DFT results

formula & symmetry & functional & ΔE_ads(H₂O) at the HSE06-D4 level [eV] \\
\hline
Zr₆Sc₃K₂O₆N₆(001) surface & #8 & the study of adsorption in HSE06+D4 (starting from r2SCAN's structures) & -1.05 \\